According to MACE-MPA-0 (machine-learned potential), Ba4AsI5 (space group Immm) has a volume of the conventional unit cell (20 atoms) of 951.0 Å³. At the r2SCAN+rVV10 level, PbSbF7 (space group P-1) shows a cell volume V (Z = 2) of 243.0 Å³. At the HSE06 level, the holmium gallium antimonide Ho15Ga29Sb (space group Cm) shows a volume of the unit cell (90 atoms) of 1868 Å³. According to SevenNet-0 (machine-learned potential), the magnesium zinc oxide MgZnO2 (space group Pmn21) has a cell volume V of 98.48 Å³, a number of atoms in the cell of 8 and a volume per atom of 12.31 Å³. At the r2SCAN level, LiCaAu (space group Pnma) shows a unit cell volume (Z = 4) of 266.5 Å³ and a volume per atom of 22.21 Å³. At the LDA level, wulfenite (PbMoO4) (space group I41/a) shows a unit cell volume of 337.9 Å³ and a number of formula units Z of 4. At the r2SCAN level, the indium gallium arsenide InGaAs2 (space group Pna21) shows a unit cell volume (16 atoms) of 407.5 Å³. According to r2SCAN, the ytterbium indium antimonide YbIn2Sb2 (space group P-3m1) has a unit cell volume of 154.5 Å³ and a number of formula units Z of 1. At the HSE06+D3(BJ) level, Sn3TaTeSe7 (space group Pm) shows a unit cell volume of 298.3 Å³, a number of atoms in the cell of 12 and a volume per atom of 24.86 Å³. According to SCAN+rVV10, YHBrI (space group P63mc) has a cell volume V (Z = 2) of 194.9 Å³. At the SevenNet-0 (machine-learned potential) level, Na3Ag2AuF6 (space group C2/m) shows a unit-cell volume (24 atoms) of 393.1 Å³. At the r2SCAN+D3(BJ)-ATM level, the scandium yttrium aluminum oxide ScY2AlO6 (space group C2/m) shows a unit-cell volume of 224.0 Å³, a number of atoms in the cell of 20 and a volume per atom of 11.20 Å³.